Computed values

Na₃SrB₅O₁₀ [P1̄] was studied in r2SCAN, where its 11 component of the elastic stiffness tensor in Voigt notation equals 105 GPa, its 12 component of the elastic stiffness tensor in Voigt notation equals 47.0 GPa, its 13 component of the elastic stiffness tensor in Voigt notation equals 45.8 GPa, its 22 component of the elastic stiffness tensor in Voigt notation equals 73.6 GPa, its 23 component of the elastic stiffness tensor in Voigt notation equals 34.1 GPa and its 33 component of the elastic stiffness tensor in Voigt notation equals 105 GPa.

Within WC, Mg3GaO [Pm-3m] is found to have a lowest optical phonon frequency at Γ (imaginary shown as negative) of 158.0 cm⁻¹.

Within HSE06, Mg₂NbVO₆ [R3] is found to have an ε_inf of 4.40, a refr. index of 2.10, a birefringence of 0.021, a sub-bandgap reflectance of 0.126 and an αe of 13.4 Å³ per formula unit.

Sr₂Sn [Pnma] was studied in Boltzmann equation in r2SCAN, where its off-diagonal fraction κOD/κL at 300 K (BTE, r2SCAN) equals 11.88 %, its lattice thermal conductivity anisotropy ratio κ_max/κ_min at 300 K (BTE, r2SCAN) equals 1.06, its smallest principal value of the lattice thermal conductivity tensor at 300 K from the Boltzmann transport equation with r²SCAN equals 1.02 W/(m K), its average frequency-normalised phonon broadening at 300 K at the r2SCAN level equals 2.0 % and its r2SCAN direction-averaged lattice thermal conductivity κL at 300 K equals 1.06 W/(m K).

Within PET-MAD-S 1.6 (machine-learned potential), Ga₃AlN₃P [Pm] is found to have an incompressibility of 154 GPa.

Within r2SCAN, Pt₂AuZn₆ [C2/m] is found to have a D(EF) with spin-orbit interaction of 0.24 per eV per atom.

Within PET-MAD-S 1.6 (machine-learned potential), CaHOAt [C2/m] is found to have a shear modulus (VRH average) of 10.37 GPa, an isotropic Young's modulus in the Voigt–Reuss–Hill (VRH) scheme of 27.13 GPa, a νH of 0.308, a polycrystalline longitudinal elastic wave velocity vl of 2.771 km s⁻¹, a speed of sound (shear waves, polycrystal) of 1.459 km s⁻¹ and a Debye temperature derived from elastic moduli of 171.4 K.

Within r2SCAN, with independent particles, TiV₆Mo₃ [P2₁/m] is found to have an extinction coefficient κ of the film at a wavelength of 193 nm of 2.57, a refractive index n of the film at 193 nm of 0.73 and a thickness for OD 3 at 193 nm of 44 nm.